- Fe2RuIr9 (P4/mmm): r2SCAN total DOS at the Fermi energy calculated with SOC 0.81 per eV per atom, E_coh (SOC) 6.15 eV/atom
- Ba2ZnSbTe5 (Cmc21): r2SCAN+rVV10 total DOS at the Fermi energy calculated with SOC 0.22 per eV per atom
- LaNb₆Sn₆ (P6/mmm): r2SCAN total DOS at the Fermi energy calculated with SOC 0.26 per eV per atom
- La₅GaBi₂ (Pbam): r2SCAN+rVV10 total DOS at the Fermi energy calculated with SOC 0.80 per eV per atom
- anti-ThCr2Si2-type La₂BiO₂: r2SCAN total DOS at the Fermi energy calculated with SOC 0.18 per eV per atom